crystal; symmetry; case; theory; remark; result
ullmannite-type IrSbSe; -; F_Se defect; r2SCAN with HSE06 band edges; further charges may be stable; "(+1/0) donor level above the valence band 1.46 eV; (+1/0) donor level below the conduction band 0.45 eV; (0/-1) acceptor level above the valence band 1.66 eV; (0/-1) acceptor level below the conduction band 0.24 eV"
wurtzite-stannite Cu2MgSiS4; -; V_S defect, 2a (0, 0.36, 0.89); DD-RSH-CAM; further charges may be stable; "(+2/0) transition level above the valence band 0.74 eV; (+2/0) transition level below the conduction band 3.09 eV; (0/-1) acceptor level above the valence band 2.89 eV; (0/-1) acceptor level below the conduction band 0.94 eV; (-1/-2) double acceptor level above the valence band 3.37 eV; (-1/-2) double acceptor level below the conduction band 0.46 eV"
chalcopyrite AgGaS2; I-42d; Si on Ga's site; DD-RSH-CAM; -; "(+1/0) donor level above the valence band 2.80 eV; (+1/0) donor level below the conduction band 0.03 eV"
anatase (TiO2); -; Co_i defect; r2SCAN with HSE06 band edges; further charges may be stable; "(+4/+3) transition level above the valence band 0.79 eV; (+4/+3) transition level below the conduction band 2.84 eV; (+3/+2) triple donor level above the valence band 2.11 eV; (+3/+2) triple donor level below the conduction band 1.53 eV; (+2/+1) double donor level above the valence band 3.01 eV; (+2/+1) double donor level below the conduction band 0.63 eV"
Mg2Sn2As3P; #5; V_P defect; DD-RSH-CAM; -; "(+1/0) donor level above the valence band 0.81 eV; (+1/0) donor level below the conduction band 0.84 eV; (0/-1) acceptor level above the valence band 1.00 eV; (0/-1) acceptor level below the conduction band 0.64 eV"
CsTmZnSe3; #63; Zn_Tm defect; r2SCAN+rVV10 with HSE06 band edges; 4f levels left out; "(0/-1) acceptor level above the valence band 0.84 eV; (0/-1) acceptor level below the conduction band 2.22 eV"
C12H16CaK2N12O16; C2/m; Li on Ca's site; r2SCAN+rVV10 with HSE06 band edges; further charges may be stable; "(0/-1) acceptor level above the valence band 2.25 eV; (0/-1) acceptor level below the conduction band 3.95 eV"
sphalerite-type CdTe; -; Ga_Cd–Ga_Cd center; r²SCAN; -; (+2/0) transition level above the valence band 1.06 eV
ScPSe3S; #2; Cr_Sc defect; r2SCAN+rVV10 with HSE06 band edges; -; "(+1/0) donor level above the valence band 0.28 eV; (+1/0) donor level below the conduction band 1.72 eV"
Cu2BeSnSe4; #82; V_Cu defect, 2a (0, 0, 0); DD-RSH-CAM; -; "(0/-1) acceptor level above the valence band 0.06 eV; (0/-1) acceptor level below the conduction band 1.48 eV"
SnPO3F; #14; V_F defect; r2SCAN+rVV10 with HSE06 band edges; -; "(+1/-1) transition level above the valence band 2.54 eV; (+1/-1) transition level below the conduction band 1.91 eV"
MgCd2ZnSe4; #82; In_Cd defect, 2b site (0, 0, 0.5); HSE; -; "(+1/0) donor level above the valence band 2.20 eV; (+1/0) donor level below the conduction band 0.03 eV"
CuSi2P3; Cc; Tb on Cu's site; r2SCAN with HSE06 band edges; "further charges may be stable; 4f levels left out"; "(+2/+1) double donor level above the valence band 0.69 eV; (+2/+1) double donor level below the conduction band 0.29 eV; (+1/0) donor level above the valence band 0.94 eV; (+1/0) donor level below the conduction band 0.04 eV"
Bi6ZnO7(PO4)2; C2; Bi on Zn's site; HSE; -; "(+3/+1) transition level above the valence band 0.98 eV; (+3/+1) transition level below the conduction band 3.08 eV"
α-V2O5; Pmmn; N on O's site, site 4e at 0.25 0.1 0.49; HSE; -; "(+3/+2) triple donor level above the valence band 1.27 eV; (+3/+2) triple donor level below the conduction band 2.10 eV"
CaSc2O4; #227; N_O defect; HSE; -; "(+3/+2) triple donor level above the valence band 0.20 eV; (+3/+2) triple donor level below the conduction band 5.37 eV; (+2/0) transition level above the valence band 1.48 eV; (+2/0) transition level below the conduction band 4.09 eV; (0/-1) acceptor level above the valence band 2.24 eV; (0/-1) acceptor level below the conduction band 3.33 eV"
CH10AlFN2O6P2; Cmcm; Cl on O's site, site 8g at 0.17 0.61 0.25; DD-RSH-CAM; -; "(+1/-1) transition level above the valence band 6.52 eV; (+1/-1) transition level below the conduction band 3.59 eV"
V2Te2O9; P21/c; interstitial O; r2SCAN with HSE06 band edges; further charges may be stable; "(+4/+2) transition level above the valence band 0.61 eV; (+4/+2) transition level below the conduction band 2.62 eV; (+2/0) transition level above the valence band 1.17 eV; (+2/0) transition level below the conduction band 2.07 eV; (0/-2) transition level above the valence band 2.43 eV; (0/-2) transition level below the conduction band 0.81 eV"
Zr5Ti7O24; #7; H_i defect; HSE; -; "(+1/0) donor level above the valence band 4.03 eV; (+1/0) donor level below the conduction band 0.81 eV"
ceria (CeO2); #225; V_Ce defect; HSE; -; "(+4/+3) transition level above the valence band 0.84 eV; (+4/+3) transition level below the conduction band 2.67 eV; (+3/+1) transition level above the valence band 1.43 eV; (+3/+1) transition level below the conduction band 2.08 eV; (+1/-1) transition level below the conduction band 1.94 eV"
Zr3N4; Pnma; Sc on Zr's site, site 4c at 0.23 0.25 0.85; HSE; -; "(0/-1) acceptor level above the valence band 0.00 eV; (0/-1) acceptor level below the conduction band 1.98 eV"
BeCN2; #122; Li_Be defect; DD-RSH-CAM; -; "(0/-1) acceptor level above the valence band 1.59 eV; (0/-1) acceptor level below the conduction band 5.66 eV"
SrSiN2; #14; V_N defect, crystallographic site 4e, x/a = 0.29, y/b = 0.09, z/c = 0.92; HSE; further charges may be stable; "(+3/+2) triple donor level above the valence band 0.28 eV; (+3/+2) triple donor level below the conduction band 3.79 eV; (+2/+1) double donor level above the valence band 0.51 eV; (+2/+1) double donor level below the conduction band 3.57 eV; (+1/-1) transition level above the valence band 3.06 eV; (+1/-1) transition level below the conduction band 1.01 eV"
BaSi7P10; #1; Si_i defect; r2SCAN with HSE06 band edges; further charges may be stable; "(+2/+1) double donor level above the valence band 1.27 eV; (+2/+1) double donor level below the conduction band 0.11 eV; (+1/0) donor level above the valence band 1.35 eV; (+1/0) donor level below the conduction band 0.03 eV"
β-TaON; P21/c; Er on Ta's site; r2SCAN with HSE06 band edges; 4f levels left out; "(+4/+1) transition level above the valence band 0.71 eV; (+4/+1) transition level below the conduction band 2.41 eV"
La2ScAlO6; #14; Sc_La defect; HSE; -; "(+2/0) transition level above the valence band 0.75 eV; (+2/0) transition level below the conduction band 5.16 eV; (0/-1) acceptor level above the valence band 5.34 eV; (0/-1) acceptor level below the conduction band 0.57 eV"
MgGeTeO6; #163; V_Mg defect; r2SCAN with HSE06 band edges; -; "(-1/-2) double acceptor level above the valence band 1.73 eV; (-1/-2) double acceptor level below the conduction band 3.00 eV"
AlVO4; #12; H_i defect; DD-RSH-CAM; -; "(+1/0) donor level above the valence band 2.33 eV; (+1/0) donor level below the conduction band 2.74 eV"
sillenite-type Bi12SiO20; -; As_Si defect; HSE; -; "(+1/-1) transition level above the valence band 3.13 eV; (+1/-1) transition level below the conduction band 0.48 eV"
ordered Ga1.5Al0.5O3; #2; V_Al defect; r2SCAN with HSE06 band edges; -; "(-2/-3) triple acceptor level above the valence band 2.66 eV; (-2/-3) triple acceptor level below the conduction band 1.97 eV"
Sc2GeTe4; C2/m; Te vacancy, site 4i at 0.12 0 0.46; DD-RSH-CAM; further charges may be stable; "(+2/+1) double donor level above the valence band 0.76 eV; (+2/+1) double donor level below the conduction band 0.00 eV; (+1/0) donor level above the valence band 0.76 eV; (+1/0) donor level below the conduction band 0.00 eV"
hexagonal InN; -; H_i defect; HSE; -; "(+1/0) donor level above the valence band 0.67 eV; (+1/0) donor level below the conduction band 0.00 eV"